At the HISS level, Ta2GeSi3 (Amm2) shows a theoretical band gap Eg of 0.00 eV. When TaGe0.5Si1.5 (alloy) is measured, the band gap is 0 eV (metallic, no gap).
At the HSE06 level, InAgS2 (Ama2) shows a theoretical band gap Eg of 0.26 eV. As measured, InAgS2 (phase not stated) has a band gap of 1.9 eV (300 K, thermal gap).
According to HSE06, Ru2CoTa (P4/mmm) has a theoretical band gap Eg of 0.00 eV.
According to rev-vdW-DF2, As2SSe2 (R-3m) (+1.2% uniaxial deformation along [11-20]) has a theoretical band gap Eg of 0.24 eV. Measurements on unstrained As2SSe2 (amorphous) find an optical gap of 1.62 eV (298 K, photon energy where absorption coefficient is about 8 cm-1, optical transmission).